Calculations on orthorhombic Sc₂Co₅B₄ (space group Fmmm) with r²SCAN yield an interband ε2 (3 eV) of 11 and an interband ε2 (5 eV) of 8.6.
Calculations on Cs5Cu3I2Cl6 (space group Cmcm) with r2SCAN+rVV10 yield a field gradient Vzz (I) of 23.4 ×10²¹ V/m², a field gradient's asymmetry (I) of 0.67, a quadrupole coupling size (I) of 390 MHz and a highest NQR line (I) of 109 MHz.
With r2SCAN+rVV10, we obtain for C16H12Cl3FeN2O2 (space group P-1) a mean Bader basin volume (N) of 12.4 Å³, a mean Bader basin volume (H) of 6.4 Å³, a mean Bader basin volume (Fe) of 8.5 Å³, a mean Bader basin volume (C) of 9.4 Å³, a mean Bader basin volume (O) of 13.5 Å³ and a mean Bader basin volume (Cl) of 32.2 Å³.
Calculations on rhombohedral SrMo₆S₈ (space group R3̄) with r²SCAN yield a hydrostatic bulk modulus of 59.9 GPa.